DFT results

Calculations on Ta₂CSi (space group Pmmn, no. 59) with r2SCAN yield a unit cell volume (Z = 2) of 112.3 Å³. Calculations on Ba5CAs2 (space group I41/a) with r2SCAN yield a volume of the unit cell of 6022 Å³ and a number of atoms in the cell of 128. Calculations on CaMnFeC₂ (space group Fdd2, no. 43) with PBEsol yield a unit cell volume of 442.4 Å³ and a number of atoms in the cell of 40. With r²SCAN+rVV10, we obtain for C₁₃H₈Br₂O (space group Ccc2, no. 37) a conventional cell volume of 1114 Å³, a number of atoms in the cell of 96 and a volume per atom of 11.60 Å³. Calculations on Li16Ta15SbO48 (space group Cm) with r²SCANh yield a volume of the unit cell (160 atoms) of 1611 Å³. Calculations on Sr2CoO2Cl2 (space group I4/mmm) with PBEsol yield a volume of the unit cell (Z = 2) of 237.5 Å³. With rVV10, we obtain for HfZrTi₂S₈ (space group P3m1, no. 156) a volume of the unit cell (12 atoms) of 255.2 Å³ and a volume per atom of 21.27 Å³. With r²SCAN+D4, we obtain for Ag₃PS₄ (space group Pmn2₁, no. 31) a volume of the unit cell of 335.3 Å³ and a number of atoms in the cell of 16. Calculations on La3B2N4 (space group Immm) with SevenNet-0 (machine-learned potential) yield a unit cell volume of 257.4 Å³ and a number of formula units Z of 2. With PBE, we obtain for Co₃RuSiGe (space group Pm, no. 6) a volume of the conventional unit cell of 142.1 Å³ and a number of formula units Z of 2. Calculations on AlBiO₄ (space group Cmmm, no. 65) with OFR2 yield a cell volume (12 atoms) of 135.1 Å³. Calculations on body-centered tetragonal NbO₂ (space group I4₁/a, no. 88) with r2SCAN yield a cell volume of 1129 Å³ and a number of formula units Z of 32. With HSE06, we obtain for MnGeAs₂ (space group I4̄2d, no. 122) a unit cell volume (16 atoms) of 383.7 Å³ and a volume per atom of 23.98 Å³. With PBEsol, we obtain for Cu₂ZnSnSeTe₃ (space group Cm, no. 8) a unit-cell volume (16 atoms) of 425.1 Å³. Calculations on As₂Se₃ (space group R3c, no. 161) with r²SCAN+D4 yield a volume of the conventional unit cell (hexagonal axes) of 874.2 Å³ and a number of formula units Z of 6. With r2SCAN, we obtain for Al₂₈SnC₂₀ (space group R3̄, no. 148) a conventional cell volume (hexagonal axes) of 1758 Å³ and a number of atoms in the cell of 147. With PET-OMAD-S (machine-learned potential), we obtain for In₄NP₂As (space group Pmm2, no. 25) a unit cell volume of 185.5 Å³ and a number of formula units Z of 1. Calculations on YNiHfN3 (space group R3m) with r2SCAN yield a unit-cell volume (hexagonal axes) of 250.9 Å³ and a number of atoms in the cell of 18. With PBEsol, we obtain for Ti₅SnTe₃ (space group Cm, no. 8) a unit cell volume (18 atoms) of 371.2 Å³. Calculations on Sr2MgMoO6 (space group P-1) with HSE06 yield a volume of the unit cell (Z = 1) of 122.7 Å³. With PBEsol, we obtain for Pb₂TiRuO₆ (space group P4/mmm, no. 123) a unit cell volume of 120.2 Å³, a number of atoms in the cell of 10 and a volume per atom of 12.02 Å³. With PET-OMat-S (machine-learned potential), we obtain for Co₄NiCu (space group P3m1, no. 156) a unit-cell volume (Z = 1) of 65.87 Å³. Calculations on Mo₂InGaO₈ (space group Imm2, no. 44) with PBEsol yield a unit cell volume of 270.9 Å³ and a number of atoms in the cell of 24. With r2SCAN, we obtain for Sc₂MnC₂ (space group C2/m, no. 12) a conventional cell volume (20 atoms) of 272.8 Å³. With PBEsol, we obtain for rock salt SrTe a conventional cell volume (8 atoms) of 288.6 Å³ and a volume per atom of 36.08 Å³. Calculations on BiO2 (space group P42/mnm) with r2SCAN yield a volume of the conventional unit cell of 92.45 Å³, a number of atoms in the cell of 6 and a volume per atom of 15.41 Å³. With PBE+U, we obtain for GdV6Pb2Sn4 (space group P6/mmm) a cell volume of 250.4 Å³, a number of formula units Z of 1 and a volume per atom of 19.26 Å³. Calculations on CaTiO₃ (space group R3m, no. 160) with MACE-MPA-0 (machine-learned potential) yield a conventional cell volume (hexagonal axes) of 179.6 Å³ and a number of atoms in the cell of 15. With r2SCAN, we obtain for DyCr₂Si₂C (space group P4/mmm, no. 123) a unit-cell volume of 82.98 Å³ and a number of atoms in the cell of 6. Calculations on Al₄RhNi (space group I422, no. 97) with optB86b-vdW yield a unit cell volume of 179.5 Å³ and a number of formula units Z of 2. With SevenNet-0 (machine-learned potential), we obtain for SrInGeH (space group P3m1, no. 156) a volume of the unit cell of 89.39 Å³ and a number of atoms in the cell of 4. With r2SCAN, we obtain for Al3ScO6 (space group R-3) a unit cell volume (hexagonal axes, 60 atoms) of 580.3 Å³.